Formula	Symmetry	Theory	Result
RbNH2SO3	Pbca, #61	r2SCAN meta-GGA	absolute value of the nuclear quadrupole coupling constant of nitrogen 4.24 MHz; maximum nitrogen nuclear quadrupole resonance (NQR) frequency 3.61 MHz; EFG tensor eigenvalue V_zz for S 2.53 ×10²¹ V/m²; η_Q(S) 0.29; absolute value of the nuclear quadrupole coupling constant of sulfur 4.25 MHz; maximum sulfur nuclear quadrupole resonance (NQR) frequency 2.15 MHz
Co3Al2Si3O12	Ia-3d	r2SCAN+U	absolute value of the nuclear quadrupole coupling constant of aluminum 0.954 MHz; maximum aluminum nuclear quadrupole resonance (NQR) frequency 0.286 MHz; EFG tensor eigenvalue V_zz for Si -1.67 ×10²¹ V/m²; η_Q(Si) 0.00; EFG tensor eigenvalue V_zz for O 5.03 ×10²¹ V/m²; η_Q(O) 0.22
Pd2Pt5Al	Pbam, #55	r2SCAN meta-GGA	absolute value of the nuclear quadrupole coupling constant of aluminum 2.63 MHz; maximum aluminum nuclear quadrupole resonance (NQR) frequency 0.784 MHz
Ta3SBr4Cl3	P3m1	r2SCAN+rVV10	absolute value of the nuclear quadrupole coupling constant of sulfur 2.07 MHz; maximum sulfur nuclear quadrupole resonance (NQR) frequency 1.03 MHz; EFG tensor eigenvalue V_zz for Cl -6.35 ×10²¹ V/m²; η_Q(Cl) 0.33; absolute value of the nuclear quadrupole coupling constant of chlorine 12.5 MHz; maximum chlorine nuclear quadrupole resonance (NQR) frequency 6.39 MHz
LaBiCl6	C2/m	r2SCAN+rVV10	absolute value of the nuclear quadrupole coupling constant of bismuth 98.8 MHz; maximum bismuth nuclear quadrupole resonance (NQR) frequency 15.8 MHz
Ti2MoCo	P4/mmm, #123	r2SCAN meta-GGA	absolute value of the nuclear quadrupole coupling constant of molybdenum 2.42 MHz; maximum molybdenum nuclear quadrupole resonance (NQR) frequency 0.726 MHz; EFG tensor eigenvalue V_zz for Co 4.47 ×10²¹ V/m²; η_Q(Co) 0.00; absolute value of the nuclear quadrupole coupling constant of cobalt 45.4 MHz; maximum cobalt nuclear quadrupole resonance (NQR) frequency 9.74 MHz
La2YbNbO6	P21/c, #14	r2SCAN meta-GGA	absolute value of the nuclear quadrupole coupling constant of niobium 76.2 MHz; maximum niobium nuclear quadrupole resonance (NQR) frequency 12.7 MHz
zirconolite-2M (CaZrTi2O7)	-	r2SCAN meta-GGA	absolute value of the nuclear quadrupole coupling constant of zirconium 19.4 MHz; maximum zirconium nuclear quadrupole resonance (NQR) frequency 5.61 MHz